Simulation summary

Calculations on C10H8Cl3N3OS (P-1) with r2SCAN+rVV10 yield an E above hull of 373 meV/atom, a crystal binding energy relative to isolated atoms of 4.67 eV/atom and a volumetric mass density of 1.82 g/cc.
Calculations on La$_3$Ga$_5$SnO$_{14}$ (P321) with DFT (r2SCAN) yield a frequency of the strongest IR mode of 235 cm⁻¹, an absolute infrared intensity of the most intense band of 1777 km/mol, a ΣI_IR of 15910 km/mol and a frequency of the highest polar LO mode of 749 cm⁻¹.
With DFT (r2SCAN), we obtain for ZrRu$_3$Al$_2$ (P4/mmm) a shear modulus of 96.0 GPa, a Young's modulus E of 249 GPa, a Poisson coefficient of 0.30, a volumetric mass density of 8.47 g/cc, a K of 206 GPa and a universal elastic anisotropy index of 0.20.
With DFT (r2SCAN), we obtain for Mg3PtBi (P21/m) an Im ε$_{inter}$ at ħω = 3 eV of 17 and an Im ε$_{inter}$ at ħω = 5 eV of 5.5.
With HSE06 + SOC, we obtain for free holes in YAsTe (Pnma) a Seebeck coefficient α for a doping density of 1e+18/cm³ at 900 K of -42 μV/K, a Seebeck coefficient α for a doping density of 1e+19/cm³ at 900 K of -41 μV/K and a Seebeck coefficient α for a doping density of 1e+20/cm³ at 900 K of -36 μV/K.
With optB86b-vdW, we obtain for tetragonal calcium cobalt copper oxide (CaCoCu2O4) (No. 123) a total magnetic moment per atom of 0.19 μ_B/atom.
Calculations on rutile germanium dioxide (P4$_2$/mnm) ((110) plane strained biaxially by +1%) with DFT (PBEsol) yield a calculated band-gap energy of 1.32 eV. Measurements on unstrained GeO2 (rutile, P42/mnm) find a band gap of 4.68 eV.
With DFT (r2SCAN), we obtain for Ba2AgSi (Amm2) an average Ba Bader charge of 1.10 e, an average Ag Bader charge of -0.98 e and an average Si Bader charge of -1.22 e.